DFT results

BeCdSiP$_{4}$ (I-4); r2SCAN+rVV10; total magnetization per formula unit: 0.00 μ_B